Computed values

DFT (r2SCAN) predicts that Zn2PdHf3 (space group P4mm) has a unit cell volume (6 atoms) of 108.1 Å³ and a volume per atom of 18.01 Å³.
OFR2 predicts that MgLi2SiSe4 (space group I-4) has a unit cell volume of 371.4 Å³, a number of formula units Z of 2 and a volume per atom of 23.21 Å³.
GFN1-xTB (tight binding) predicts that NbSe2 (space group P63/mmc) has a unit cell volume (Z = 2) of 104.9 Å³.
PET-OMat-S (machine-learned potential) gives SnCo4V4Si3 (space group P-43m) a unit cell volume of 168.1 Å³ and a number of formula units Z of 1.
r²SCAN+rVV10 predicts that Cd2MgCs3Cl9 (space group P-3m1) has a unit cell volume (15 atoms) of 411.4 Å³.
DFT-PBEsol predicts that BiIn4Au2 (space group I4mm) has a unit cell volume of 325.7 Å³, a number of formula units Z of 2 and a volume per atom of 23.27 Å³.
DFT-PBE gives W2Mo (space group I4/mmm) a unit cell volume (Z = 2) of 95.55 Å³.
DFT-PBE gives BiSnNb (space group Cc) a unit cell volume (24 atoms) of 570.6 Å³.
HSE06+D3 gives C4Cl4S3 (space group P-1) a unit cell volume of 497.9 Å³ and a number of atoms in the cell of 22.
BLYP predicts that alpha-SnSe (remark: it relaxed far from the starting structure) has a unit cell volume (Z = 4) of 290.5 Å³.
r²SCAN+rVV10 predicts that InLuTl2Se4 (space group I-42m) has a unit cell volume of 448.5 Å³ and a number of atoms in the cell of 16.
DFT (r2SCAN) predicts that ZnMg4Sr (space group Cmcm) has a unit cell volume (24 atoms) of 607.2 Å³.
DFT (r2SCAN) predicts that Na2PdH6 (space group Fm-3m) has a unit cell volume of 384.0 Å³ and a number of formula units Z of 4.
r²SCAN+rVV10 predicts that Be2ZnTe3 (space group Cmc21) has a unit cell volume of 579.6 Å³ and a number of formula units Z of 4.
r²SCAN+rVV10 predicts that AlZr2Sb2 (space group P21) has a unit cell volume (Z = 12) of 1295 Å³ and a volume per atom of 21.58 Å³.
DFT-PBE gives FeMnSc2O6 (space group Fm-3m) a unit cell volume of 410.5 Å³ and a number of atoms in the cell of 40.
DFT (r2SCAN) gives Ga6FeLa2 (space group Fm-3m) a unit cell volume of 721.4 Å³ and a number of atoms in the cell of 36.
DFT-PBEsol predicts that NaN3 (space group I4/mcm) has a unit cell volume of 199.8 Å³ and a number of formula units Z of 4.
DFT-PBEsol predicts that GaTiAg2O4 (space group C2/m) has a unit cell volume of 192.9 Å³ and a number of formula units Z of 2.
DFT (r2SCAN) predicts that ZnMgO2 (space group Cmmm) has a unit cell volume of 197.5 Å³ and a number of formula units Z of 4.
DFT (r2SCAN) predicts that InCoV4CaSi (space group Pmma) has a unit cell volume of 1100 Å³ and a number of atoms in the cell of 64.
r²SCAN+rVV10 predicts that Nb2ZrO7 (space group Ima2) has a unit cell volume (Z = 4) of 492.4 Å³ and a volume per atom of 12.31 Å³.
PET-OMAD-S (machine-learned potential) predicts that Ca3BaSe4 (space group Pm-3m) has a unit cell volume of 227.4 Å³, a number of atoms in the cell of 8 and a volume per atom of 28.42 Å³.
DFT-PBEsol gives ZnSnPb2Se4 (space group Pm) a unit cell volume (8 atoms) of 249.3 Å³.
PET-MAD-S 1.6 (machine-learned potential) predicts that Ca2SbCl (space group P3m1) has a unit cell volume of 136.5 Å³, a number of atoms in the cell of 4 and a volume per atom of 34.13 Å³.
DFT-PBEsol predicts that GaBeSiN3 (space group Cc) has a unit cell volume (24 atoms) of 222.8 Å³.
DFT (r2SCAN) gives PdAgTa (space group Ama2) a unit cell volume of 195.0 Å³ and a number of atoms in the cell of 12.
MACE-MPA-0 (machine-learned potential) gives ZrHf2Pb3O9 (space group P3m1) a unit cell volume (15 atoms) of 223.2 Å³.
PET-OMat-S (machine-learned potential) predicts that GeSb2Se2Te2 (space group R-3m) has a unit cell volume (hexagonal axes, 21 atoms) of 576.5 Å³ and a volume per atom of 27.45 Å³.
DFT (r2SCAN) gives Co6FeMn (space group Pmmm) (remark: doubtful) a unit cell volume (Z = 1) of 90.76 Å³.
vdW-DF-cx predicts that TaLaO4 (space group I41/amd) has a unit cell volume of 396.8 Å³, a number of formula units Z of 4 and a volume per atom of 16.53 Å³.
DFT-PBEsol gives ScSrSb (space group P4/nmm) a unit cell volume of 174.6 Å³ and a number of formula units Z of 2.